{"compound": "Na2BaPu2O7", "space_group": "I4/mmm, #139", "method": "HSE", "calculated minimum direct energy gap [eV]": 2.73}
{"compound": "Ag2ZrIn", "space_group": "P4mm, #99", "method": "r²SCAN", "silver 4d density of states at the Fermi energy per eV per silver atom": 0.061, "zirconium 4d density of states at the Fermi energy per eV per zirconium atom": 1.46, "indium 5s density of states at the Fermi energy per eV per indium atom": 0.034, "indium 5p density of states at the Fermi energy per eV per indium atom": 0.26}
{"compound": "Mn2MoGa", "space_group": "P4/mmm, #123", "method": "r²SCAN", "first-neighbor distance r(Mn–Mo) [Å]": 2.66, "first-neighbor distance r(Mn–Ga) [Å]": 2.68}
{"compound": "CaMnRuO6", "space_group": "P312, #149", "method": "r2SCAN+U", "F_vib(50 K) [meV atom⁻¹]": 68, "F_vib(100 K) [meV atom⁻¹]": 66, "F_vib(200 K) [meV atom⁻¹]": 58, "F_vib(298 K) [meV atom⁻¹]": 42, "F_vib(600 K) [meV atom⁻¹]": -41, "F_vib(1000 K) [meV atom⁻¹]": -207}
{"compound": "C2H7Cl2MnNO2", "space_group": "C2/c, #15", "method": "r2SCAN+U+rVV10", "C44 [GPa]": 10.2, "C55 [GPa]": 6.2, "C66 [GPa]": 4.4, "C15 [GPa]": -0.6, "C25 [GPa]": 0.9, "C35 [GPa]": 2.7}
{"compound": "CuO2Br(11-20) slab", "space_group": "R-3m, #166", "system": "6.3 Å film", "method": "HSE", "calculated bandgap [eV]": 0.00}
{"compound": "Y2Au4In3", "space_group": "P-3m1, #164", "method": "r²SCAN", "yttrium electric field gradient (V_zz) [×10²¹ V/m²]": 1.17, "asymmetry parameter η of the Y EFG tensor": 0.00}
{"compound": "WMo3", "space_group": "P2/m", "system": "neutral W vacancy, 32-atom cell", "method": "GGA-PBEsol", "average DOS within approximately ±0.4 eV of the Fermi level [states/eV per atom]": 0.601}
{"compound": "Ca2MgTcO6", "space_group": "P21/c, #14", "method": "r²SCAN", "resistivity × MFP, worst axis [×10⁻¹⁶ Ω m²]": 234, "transport spin polarization P_t [%]": 100}
{"compound": "InGaO3 (10-12)/PbTe (110) heterojunction, lattice match 2", "method": "r2SCAN+rVV10 with HSE06 band edges", "valence band offset E_v(film) − E_v(substrate) [eV]": -3.45, "conduction band offset E_c(film) − E_c(substrate) [eV]": -0.538}
{"compound": "Cd3Zn2Al", "space_group": "Cmmm, #65", "method": "PET-OMAD-S (machine-learned potential)", "remark": "without LO-TO splitting", "ω_max(Γ) [cm⁻¹]": 202}
{"compound": "Te2SO7", "space_group": "Pmn21, #31", "system": "O-site Cl, site 2a at 0 0.71 0.33, in the growth that favours it most", "method": "r2SCAN+rVV10 with HSE06 band edges", "remark": "The perfect crystal gains by a distortion that a defect or a carrier set off in another calculation, so it is probably unstable at 0 K, and these numbers are for the undistorted form", "defect formation energy ΔH_D,q (q = +1, E_F = E_V) [eV]": -0.90, "defect formation energy ΔH_D,q (q = 0, E_F = E_V) [eV]": 2.55, "defect formation energy ΔH_D,q (q = -1, E_F = E_V) [eV]": 4.66}
{"compound": "CsLiHfF6", "space_group": "P312, #149", "method": "DSH", "calculated bandgap [eV]": 13.17}
{"compound": "Ba2ZrTiN4", "space_group": "P4mm, #99", "method": "r²SCAN", "F_vib(50 K) [meV atom⁻¹]": 57, "F_vib(100 K) [meV atom⁻¹]": 54, "F_vib(200 K) [meV atom⁻¹]": 42, "F_vib(298 K) [meV atom⁻¹]": 20, "F_vib(600 K) [meV atom⁻¹]": -82, "F_vib(1000 K) [meV atom⁻¹]": -273}
{"compound": "HgCd3Te4", "space_group": "I-42m, #121", "system": "interstitial Te", "method": "r2SCAN+rVV10 with HSE06 band edges", "luminescence band width at 300 K for capture of an electron by the defect with charge +1 [eV]": 0.23}
{"compound": "Ba2(BO3)Br", "space_group": "P-3m1, #164", "system": "at 300 K", "method": "r²SCAN", "median heat-carrier speed in the least thermally conductive direction [km s⁻¹]": 1.0, "median lifetime of heat-carrying phonons along the direction of lowest thermal conductivity [ps]": 12}
{"compound": "LaSmNBr3", "space_group": "C2/m", "method": "r2SCAN+rVV10", "lanthanum electric field gradient (V_zz) [×10²¹ V/m²]": -10.3, "asymmetry parameter η of the La EFG tensor": 0.91, "absolute value of the nuclear quadrupole coupling constant of lanthanum [MHz]": 51.4, "position of the highest-frequency peak in the lanthanum NQR spectrum [MHz]": 10.0, "nitrogen electric field gradient (V_zz) [×10²¹ V/m²]": 1.50, "asymmetry parameter η of the N EFG tensor": 0.08}
{"compound": "AcHBr2", "space_group": "P63/mmc, #194", "method": "r2SCAN+rVV10", "ΔH_f [eV atom⁻¹]": -1.85}
{"compound": "K3InU3S8", "space_group": "R-3m, #166", "method": "HSE", "calculated bandgap [eV]": 0.00}
{"compound": "Na4Al3Ge3O12I", "space_group": "P-43n, #218", "method": "r2SCAN shifted to the HSE06 gap", "refractive index n (λ → ∞)": 1.58, "ε_inf": 2.48, "real refractive index (589 nm)": 1.60, "Abbe number (ν_d)": 42, "lowest photon energy with direct absorption coefficient α_dir ≥ 1 μm⁻¹ [eV]": 4.87, "calculated absorption onset relative to the band gap [eV]": 0.03}
{"compound": "CrSn(SO4)2", "space_group": "C2/m, #12", "method": "r2SCAN+U", "shear modulus of elasticity [GPa]": 19.9, "Young's modulus [GPa]": 53.8, "Poisson's ratio (μ)": 0.35, "ρ_calc [g/cm^3]": 3.71, "bulk modulus (K) [GPa]": 52.9, "A^U": 1.6}
{"compound": "Zr5Zn4Si4", "space_group": "I4/m, #87", "method": "r²SCAN", "average volume per atom [Å³/atom]": 17.0}
{"compound": "Rb2TaF2Br4", "space_group": "C2/m", "system": "(110) surface, 11.9 Å film", "method": "vdW-DF2", "remark": "doubtful: it includes the strain energy of another functional's geometry", "surface energy σ [J/m2]": 0.17}
{"compound": "La2Zn5Si3", "space_group": "P-4m2, #115", "method": "r²SCAN", "spectral width of the hyperbolic regime [eV]": 0.00, "average interband ε₂ between 800 and 2500 nm": 52}
{"compound": "SrVO2(SeO3)F", "space_group": "Pbca, #61", "system": "interstitial H, in the growth that favours it most", "method": "r2SCAN with HSE06 band edges", "remark": "further charges may be stable", "E_form (E_F at midgap) [eV]": 0.27}
{"compound": "a-InGaZnO4", "system": "interstitial Li, mean over sites, Fermi level at the valence band's top, against bcc Li", "method": "r²SCAN", "remark": "the same calculation in HSE06 failed its lab check; a learned potential made the glass", "formation energy in charge state +1 [eV]": -3.91}
{"compound": "Ir2Al5", "space_group": "P63/mmc, #194", "method": "r²SCAN", "interband contribution to ε_2 at 0.5 eV": 14, "interband contribution to ε_2 at 0.75 eV": 26, "interband contribution to ε_2 at 1 eV": 47, "interband contribution to ε_2 at 1.25 eV": 25, "interband contribution to ε_2 at 1.5 eV": 18, "interband contribution to ε_2 at 2 eV": 19}
{"compound": "LaAu2ZnGa2(11-20) slab", "space_group": "P-3m1, #164", "system": "8.8 Å film", "method": "r2SCAN+D3(BJ)-ATM", "average DOS within approximately ±0.2 eV of the Fermi level [states/eV per atom]": 0.596}
{"compound": "YSi2", "space_group": "P6/mmm, #191", "system": "Si-site Li, 12.5% Li", "method": "r²SCAN", "average DOS within approximately ±0.4 eV of the Fermi level [states/eV per atom]": 0.347}
{"compound": "Cu4HfS4", "space_group": "I-42m", "method": "HSE", "ε_inf": 6.53, "refractive index": 2.56, "birefringence δ": 0.030, "electronic zero-frequency reflectivity R(0)": 0.191, "electronic polarisability [Å³ per formula unit]": 25.3}
{"compound": "CdAs2", "space_group": "P21/c", "method": "r2SCAN+rVV10", "magnetization M [Bohr magnetons per atom]": 0.00}
{"compound": "Ba2BiRuO6", "space_group": "Fm-3m, #225", "method": "r²SCAN", "remark": "has imaginary modes; without LO-TO splitting", "ω_max(Γ) [cm⁻¹]": 707}